Computed values

- TlSrNpBr6 (space group P-31c), 237Np Mössbauer spectrum: r²SCAN chemical isomer shift of neptunium with respect to NpAl2 29 mm/s